DFT results

r²SCAN+rVV10 gives Ac$_{3}$NaSe$_{4}$ (space group Pm$\bar{3}$m) a D$_{calc}$ of 6.94 g/cm3, an E$_{hull}$ (compound itself excluded from the hull) of -13 meV atom⁻¹, a cohesive energy E$_{c}$ of 5.03 eV atom⁻¹ and a N(E$_{F}$) of 0.26 per eV per atom.

r²SCAN+rVV10 gives ordered In$_{0.25}$Al$_{0.75}$Bi (space group P$\bar{4}$3m) a D$_{calc}$ of 6.44 g/cm3, a cohesive energy E$_{c}$ of 2.99 eV atom⁻¹ and a N(E$_{F}$) of 0.00 per eV per atom.

DFT (PBEsol) predicts that Ni$_{3}$Ba$_{2}$Sb$_{2}$O$_{2}$ (space group I4/mmm) has a D$_{calc}$ of 7.017 g/cm3, a ⟨d$_{NN}$⟩ of 2.361 angstrom, a cell length a of 4.054 angstrom, a lattice constant c of 20.92 angstrom and a d$_{avg}$ (Ni site to first-shell neighbours) of 2.539 angstrom.

r2SCAN meta-GGA gives Ti$_{2}$C (space group Pn$\bar{3}$m) a D$_{calc}$ of 3.79 g/cm3, an E$_{hull}$ (compound itself excluded from the hull) of 905 meV atom⁻¹, a cohesive energy E$_{c}$ of 5.51 eV atom⁻¹ and a N(E$_{F}$) of 0.93 per eV per atom.

r²SCAN+rVV10 predicts that Hf$_{2}$PtS$_{5}$ (space group P$\bar{3}$m1) has a D$_{calc}$ of 6.94 g/cm3, an E$_{hull}$ (compound itself excluded from the hull) of 59 meV atom⁻¹, a cohesive energy E$_{c}$ of 5.78 eV atom⁻¹ and a N(E$_{F}$) of 0.12 per eV per atom.

r2SCAN meta-GGA predicts that Al2BiSb (space group P-4m2) has a D$_{calc}$ of 5.19 g/cm3, an E$_{hull}$ (compound itself excluded from the hull) of 5 meV atom⁻¹ and a cohesive energy E$_{c}$ of 3.14 eV atom⁻¹.

HSE06 hybrid DFT predicts that GaAlSSe$_{2}$ (space group P4$_{3}$) has a D$_{calc}$ of 3.439 g/cm3, a ⟨d$_{NN}$⟩ of 2.295 angstrom, a cell length a of 6.996 angstrom and a lattice constant c of 11.31 angstrom.

r²SCAN+U+rVV10 gives ZrS3 (space group P21/m) a D$_{calc}$ of 3.72 g/cm3 and an E$_{hull}$ (compound itself excluded from the hull) of -92 meV atom⁻¹. Experimentally, it has a density of 3.66 g/cm³ (monoclinic, 298 K).

r²SCAN+rVV10 gives RuInO$_{3}$ (space group Pnma) a D$_{calc}$ of 7.94 g/cm3, an E$_{hull}$ (compound itself excluded from the hull) of 148 meV atom⁻¹, a cohesive energy E$_{c}$ of 4.94 eV atom⁻¹ and a N(E$_{F}$) of 0.10 per eV per atom.

r2SCAN meta-GGA gives LaMnGe2 (space group P21/m) a D$_{calc}$ of 6.57 g/cm3.

r2SCAN meta-GGA gives Sn$_{4}$Au$_{3}$AgBa$_{2}$ (space group P$\bar{4}$m2) a D$_{calc}$ of 9.12 g/cm3.

r2SCAN meta-GGA predicts that SrSi$_{7}$P$_{10}$ (space group P1) has a D$_{calc}$ of 2.69 g/cm3, an E$_{hull}$ (compound itself excluded from the hull) of -5 meV atom⁻¹ and a cohesive energy E$_{c}$ of 4.13 eV atom⁻¹.

r2SCAN meta-GGA predicts that CoFeNb metallic glass (atomic ratio Co:Fe:Nb = 49:33:18) (remark: a learned potential made the glass) has a material density of 8.49 g/cm3.

r2SCAN meta-GGA predicts that VInO$_{4}$ (space group C2/m) has a D$_{calc}$ of 4.86 g/cm3. As measured, VInO4 (phase not stated) has a density of 4.61 g/cm³ (crystalline phase).

r²SCAN+rVV10 predicts that monoclinic Ga2S3 (space group Cc) has a D$_{calc}$ of 3.67 g/cm3, an E$_{hull}$ (compound itself excluded from the hull) of -36 meV atom⁻¹ and a cohesive energy E$_{c}$ of 3.87 eV atom⁻¹. Experiment gives it a density of 3.74 g/cm³ (α, monoclinic) and a cohesive energy of 3.92 eV per atom (heats of formation).

r2SCAN meta-GGA gives CoTiB metallic glass (atomic ratio Co:Ti:B = 75:14:11) (remark: a learned potential made the glass) a material density of 7.88 g/cm3.

r2SCAN meta-GGA predicts that alpha-Na$_{2}$B$_{12}$H$_{12}$ has a D$_{calc}$ of 1.22 g/cm3, an E$_{hull}$ (compound itself excluded from the hull) of -100 meV atom⁻¹ and a cohesive energy E$_{c}$ of 4.38 eV atom⁻¹.

r²SCAN+rVV10 gives Ge3TaSb23Se43 (space group R3) a D$_{calc}$ of 4.66 g/cm3, an E$_{hull}$ (compound itself excluded from the hull) of 92 meV atom⁻¹ and a cohesive energy E$_{c}$ of 3.10 eV atom⁻¹.

r²SCAN+rVV10 gives Cs2US2F2 (space group C2/m) a D$_{calc}$ of 5.17 g/cm3.

r²SCAN+rVV10 gives a-Sn$_{25.4}$Zn$_{9.2}$Ga$_{2.2}$O$_{63.2}$ (remark: a learned potential made the glass) a material density of 6.44 g/cm3.

r2SCAN meta-GGA gives NiMo2N3 (space group P63/mmc) a D$_{calc}$ of 8.39 g/cm3, an E$_{hull}$ (compound itself excluded from the hull) of 64 meV atom⁻¹, a cohesive energy E$_{c}$ of 5.42 eV atom⁻¹ and a N(E$_{F}$) of 0.34 per eV per atom.

r²SCAN+rVV10 gives a-Ta$_{18.8}$La$_{13.6}$O$_{67.5}$ (remark: a learned potential made the glass) a material density of 7.328 g/cm3, an elastic modulus of 89.320 GPa, an average number of nearest neighbors per cation of 6.542, a mean bond distance of 2.231 angstrom and a ΔE$_{form}$ of -3.387 eV atom⁻¹.

r²SCAN+rVV10 predicts that ScSbF$_{6}$ (space group Pc) has a D$_{calc}$ of 4.35 g/cm3, an E$_{hull}$ (compound itself excluded from the hull) of 74 meV atom⁻¹ and a cohesive energy E$_{c}$ of 4.86 eV atom⁻¹.

r²SCAN+rVV10 gives amorphous Ti62Si38 oxide (remark: a learned potential made the glass) a material density of 3.092 g/cm3, an elastic modulus of 80.848 GPa, an average number of nearest neighbors per cation of 4.793, a mean bond distance of 1.808 angstrom and a ΔE$_{form}$ of -3.135 eV atom⁻¹.

r²SCAN+rVV10 gives MoGaYO$_{6}$ (space group Pna2$_{1}$) a D$_{calc}$ of 5.74 g/cm3, an E$_{hull}$ (compound itself excluded from the hull) of 17 meV atom⁻¹ and a cohesive energy E$_{c}$ of 6.09 eV atom⁻¹.

r2SCAN meta-GGA gives FeMnCr$_{2}$ (space group F$\bar{4}$3m) a D$_{calc}$ of 7.09 g/cm3.

r2SCAN meta-GGA gives AlMn$_{4}$V$_{3}$ (space group Pmmm) a D$_{calc}$ of 6.12 g/cm3, an E$_{hull}$ (compound itself excluded from the hull) of 3 meV atom⁻¹, a cohesive energy E$_{c}$ of 4.10 eV atom⁻¹ and a N(E$_{F}$) of 0.35 per eV per atom.

r2SCAN meta-GGA gives Al$_{4}$Mg$_{2}$Ca$_{3}$Si$_{4}$P$_{2}$ (space group P$\bar{3}$m1) a D$_{calc}$ of 2.35 g/cm3, an E$_{hull}$ (compound itself excluded from the hull) of 3 meV atom⁻¹, a cohesive energy E$_{c}$ of 3.91 eV atom⁻¹ and a N(E$_{F}$) of 0.05 per eV per atom.

r²SCAN+rVV10 gives PtSbI (space group P2$_{1}$/m) a D$_{calc}$ of 8.48 g/cm3, an E$_{hull}$ (compound itself excluded from the hull) of 41 meV atom⁻¹ and a cohesive energy E$_{c}$ of 3.79 eV atom⁻¹.

SCAN predicts that RhBiO$_{3}$ (space group Cmcm) has a D$_{calc}$ of 9.84 g/cm3.

r2SCAN meta-GGA gives WV$_{5}$Si$_{2}$ (space group P$\bar{4}$m2) a D$_{calc}$ of 7.82 g/cm3, a cohesive energy E$_{c}$ of 5.56 eV atom⁻¹ and a N(E$_{F}$) of 1.134 per eV per atom.

r2SCAN meta-GGA predicts that Ba2Pd3CuGe4 (space group P-4m2) has a D$_{calc}$ of 7.54 g/cm3.